AuAlGeTe3 (space group R3m, No. 160) by r2SCAN+rVV10 → E_f -0.1 eV per atom
U2NiSi3 (space group P6/mmm, No. 191) by DFT-r2SCAN → E_f -0.6 eV per atom